[DFT (r2SCAN)] cubic Al1 Ti2 W1 (space group Fm-3m, no. 225): Fermi-level density of states g(EF) in the presence of SOC = 0.52 per eV per atom, atomisation energy per atom including spin-orbit effects = 5.39 eV/atom
[DFT (r2SCAN)] hexagonal Ge2 La3 Rh1 Sn3 (space group P-62m, no. 189): Fermi-level density of states g(EF) in the presence of SOC = 0.73 per eV per atom